formula  symmetry  system  method  result
barium dihydroxide  P2_1/c, No. 14  hole carriers  HSE06 + spin-orbit coupling  (PF/τ)_max (300 K) 4.3 ×10¹⁰ W/(m K² s)
half-Heusler BiPtSc  -  hole carriers  HSE06 + spin-orbit coupling  (PF/τ)_max (300 K) 3.7 ×10¹⁰ W/(m K² s); (PF/τ)_max (600 K) 10 ×10¹⁰ W/(m K² s); (PF/τ)_max (900 K) 21 ×10¹⁰ W/(m K² s)
3R-copper indium oxide  -  hole carriers  HSE06 + spin-orbit coupling  (PF/τ)_max (300 K) 36 ×10¹⁰ W/(m K² s); (PF/τ)_max (600 K) 66 ×10¹⁰ W/(m K² s); (PF/τ)_max (900 K) 85 ×10¹⁰ W/(m K² s)